DFT results

Task: estimate the r2SCAN result for tetragonal Pd<sub>2</sub>SeS (space group P-4m2).
Answer: total magnetic moment 0.00 μB per formula unit